Calculated properties

* CePtH (Cmcm, orthorhombic): r2SCAN meta-GGA energy above the ground-state hull 41 meV per atom, cohesive energy (E_coh) 4.90 eV/atom, DOS at the Fermi level 0.73 per eV per atom, bare linear specific-heat coefficient γb 5.13 mJ/(mol K²), crystal density 11.12 g/cm³, formation enthalpy with spin-orbit coupling -0.870 eV/atom
* Fe2NiPt8 (C2/m): r2SCAN meta-GGA energy above the ground-state hull 54 meV per atom, cohesive energy (E_coh) 5.61 eV/atom, DOS at the Fermi level 0.71 per eV per atom, bare linear specific-heat coefficient γb 18.4 mJ/(mol K²), crystal density 18.01 g/cm³, formation enthalpy with spin-orbit coupling -0.191 eV/atom